Formula  Space group  System  Theory  Remark  Result  experiment
stannite-type Cu2CdSnS4  -  In on the Cd site (In(Cd)), at the chemical potential limit most favorable to the defect  r2SCAN with HSE06 band edges  -  midgap formation energy 0.19 eV  -
Ti4Nb3Bi  P4/mmm  -  r²SCAN  -  Ti 3d electron count per atom (filled states) 2.9; centroid of the occupied Ti 3d PDOS (E_F = 0) -1.33 eV; Nb 4d electron count per atom (filled states) 4.4; centroid of the occupied Nb 4d PDOS (E_F = 0) -1.55 eV; Bi 6s electron count per atom (filled states) 1.6; centroid of the occupied Bi 6s PDOS (E_F = 0) -12.15 eV  -
Rb2Ba6Sb5HO  I4/mcm  -  r2SCAN+rVV10  -  electron effective mass in the ab plane 1.2 m_0; effective electron mass in the c direction 7.0 m_0  -
CuS2F  C222_1  -  r2SCAN + SOC  The undoped crystal's own electrons and holes change the coefficient by 10 μV/K or more up to 10²¹ per cm³ at 300 K, up to 10²¹ at 600 K and up to 10²¹ at 900 K, and the second set's often at heavier doping and lower temperature too. Those values, of which some even have their sign reversed, hang on the overlap, and on giving electrons and holes the same relaxation time. r2SCAN can close a real gap. HSE06 gives these bands no gap  σ_cc/τ at zero doping and T = 300 K 82 ×10¹⁸ per Ω m s; σ_cc/τ at zero doping and T = 600 K 83 ×10¹⁸ per Ω m s; σ_cc/τ at zero doping and T = 900 K 84 ×10¹⁸ per Ω m s  -
La4Cu3Zn  Pmm2  -  r²SCAN  -  average net Bader charge per La atom 1.06 e; average net Bader charge per Cu atom -1.09 e; average net Bader charge per Zn atom -0.98 e  -
Ti4Si3Ge  Cm  -  PET-MAD-S 1.6 (machine-learned potential)  -  volume per atom 15.1 Å^3/atom  -
PtSbSe4  C2/m  -  r2SCAN+rVV10  -  ω_p 2.19 eV; rms band velocity at the Fermi level 2.68 ×10⁵ m/s; product of resistivity and mean free path 29.2 ×10⁻¹⁶ Ω m²; lowest free-carrier plasma energy 1.93 eV; max. plasma freq. 2.31 eV; ρ_0λ along the best axis 26.2 ×10⁻¹⁶ Ω m²  -
film of orthorhombic NiSi (111) on tetragonal ZrH2 (101)  -  -  r2SCAN+rVV10  -  interfacial work of separation 2.86 J/m2; shortest nearest-neighbor distance across the interface 1.63 Å; contact potential 0.716 eV  -
Rb3Gd(PO4)2  P-3m1  -  r²SCAN  -  P 3p electron count per atom (filled states) 1.1; centroid of the occupied P 3p PDOS (E_VBM = 0) -4.67 eV; O 2p electron count per atom (filled states) 5.1; centroid of the occupied O 2p PDOS (E_VBM = 0) -2.38 eV  -
PbTe  Cm  -  r²SCAN  -  non-SOC r2SCAN band gap 0.88 eV  PbTe (phase not stated): band gap 0.3 eV (298 K, from conductivity slope or optical absorption edge, not stated which)
BiIn2GaS6  C2/c  -  r2SCAN+rVV10  -  m_e* (DOS) 0.86 m_0; effective density of states in the conduction band at 300 K 2e+19 per cm³; energy of the next conduction band above the lowest one 0.48 eV; effective mass (holes) 1.4 m_0; hole DOS effective mass 2.3 m_0; effective density of states at the valence band edge at 300 K 8.8e+19 per cm³  -
Ca5Pd2Sb  I4/mcm  -  r²SCAN  -  average interband ε₂ between 800 and 2500 nm 24  -
TmNiGe3  Cmmm  -  r²SCAN  -  superconducting energy gap in the absence of 4f moments 0.14 meV; relative spread of the superconducting gap, neglecting 4f magnetic moments 100 %; λ_L (no 4f moments) 57 nm; SC coherence length (4f electrons treated as nonmagnetic) 730 nm; electronic heat capacity coefficient renormalised by electron-phonon coupling 4.2 mJ/(K² mol of formula units); total DOS at the Fermi level (both spins) 0.24 per eV per atom  -
R3m BaTiO3(11-20) on Pnma YScO3(001)  -  -  r2SCAN+rVV10 with HSE06 band edges  -  valence band offset ΔE_v (positive if lower in YScO3) -0.57 eV; conduction band offset ΔE_c (positive if lower in YScO3) -3.21 eV  -
SrTiV2O8  C2/c  -  r2SCAN shifted to the HSE06 gap  -  photon energy at which the direct absorption coefficient reaches 1 μm⁻¹ 4.05 eV; calculated absorption edge offset above E_g 0.11 eV; photon energy at which the direct absorption coefficient reaches 10 μm⁻¹ 4.54 eV; direct absorption coefficient at 589 nm 0.00 per μm; photovoltaic efficiency limit of a 0.5 μm film from direct optical transitions 0.0 %  -
CsPb2F7  Cmmm  -  r²SCAN  -  interband imaginary permittivity ε″ at 3 eV 0.33; interband imaginary permittivity ε″ at 5 eV 1.9  -